Calculated properties

r²SCAN with HSE06 band edges gives antisite Zr on the Ba sublattice (Zr_Ba) in BZO [R-3c] (growth conditions giving the lowest defect formation energy) (remark: further charges may be stable) a defect formation energy of the +2 charge state for EF at the valence band edge of -5.54 eV, a defect formation energy of the +1 charge state for EF at the valence band edge of -1.82 eV and a defect formation energy of the -2 charge state for EF at the valence band edge of 12.77 eV.
r²SCAN+rVV10 with HSE06 band edges predicts that TiB2(10-12) on Cu2CdGeTe4(001) (remark: this method failed a lab check: a barrier's change between two metals on one substrate) has a Schottky barrier Φn of 0.331 eV and a Schottky barrier Φp of 0.195 eV.
DFT (r2SCAN) gives Ti6CBi [R-3m] a C11 of 244 GPa, a C12 of 83.4 GPa, a C13 of 76.9 GPa, a C33 of 198 GPa, a C44 of 75.0 GPa and a C14 of 5.5 GPa.
DFT (r2SCAN) gives KTaMoO6 [P3] an electron density-of-states effective mass of 17 m_e, a conduction-band effective DOS at room temperature of 1.7e+21 cm⁻³, an energy offset of the second conduction band from the first of 0.08 eV, a mh* of 8.8 m_e, a valence band DOS mass of 21 m_e and an effective density of states for holes at room temperature of 2.4e+21 cm⁻³.
DFT (r2SCAN) predicts that Na3Ho2BiO6 [C2/m] has a nearest-neighbour bond length d(Ho–O) of 2.27 Å, a nearest-neighbour bond length d(Bi–O) of 2.39 Å and a nearest-neighbour bond length d(Na–O) of 2.44 Å.
DFT (r2SCAN) predicts that CaAc2Si2 [P4/mbm] has a theoretical E_gap with SO coupling of 0.00 eV.
r²SCAN+rVV10 predicts that YAgCdCl6 [P-31c] has an E above hull of 22 meV/atom, an E_coh of 3.66 eV per atom and a density of 3.79 g/cm^3.
r²SCAN+rVV10 predicts that C10H4Cl8N2Zn [P4_2nm] has a magnitude of the N quadrupole coupling constant of 3.01 MHz, a max. NQR freq. (N) of 2.27 MHz, a zz component of the H electric-field-gradient tensor in its principal axis system of 2.74 ×10²¹ V/m², a hydrogen electric field gradient (EFG) asymmetry parameter of 0.09, a magnitude of the H quadrupole coupling constant of 0.189 MHz and a max. NQR freq. (H) of 0.146 MHz.